HfCuP in P-6m2 was studied in HISS+SOC, where its lowest optical phonon at the zone centre (negative if imaginary) equals 119.3 cm⁻¹.
Within PBEsol, aluminum orthoarsenate in I-4 is found to have a lowest optical phonon at the zone centre (negative if imaginary) of 135.2 cm⁻¹.
Within MACE-MPA-0 (machine-learned potential), ZrPd2Zn3 in P4mm is found to have a lowest optical phonon at the zone centre (negative if imaginary) of 73.47 cm⁻¹.
Within MACE-MPA-0 (machine-learned potential), Sr2LaFeO6 in Fm-3m (remark: not the ground state) is found to have a lowest optical phonon at the zone centre (negative if imaginary) of -153.6 cm⁻¹.
Within PET-OMat-S (machine-learned potential), LaTi2AlC in P4/mmm is found to have a lowest optical phonon at the zone centre (negative if imaginary) of -113.9 cm⁻¹.
Within rVV10, SnZr3STe7 in P3m1 (-3.6% biaxial strain in the (0001) plane, other dimensions held) is found to have a lowest optical phonon at the zone centre (negative if imaginary) of 15.65 cm⁻¹.
bismuth(III) bromide in C2/m was studied in LDA, where its lowest optical phonon at the zone centre (negative if imaginary) equals 24.53 cm⁻¹.
CaRuO4 in I41/a (-1% biaxial strain in the (001) plane) was studied in r²SCAN, where its lowest optical phonon at the zone centre (negative if imaginary) equals 52.43 cm⁻¹.
MoCr8 in I4/mmm was studied in r²SCAN, where its lowest optical phonon at the zone centre (negative if imaginary) equals 165.4 cm⁻¹.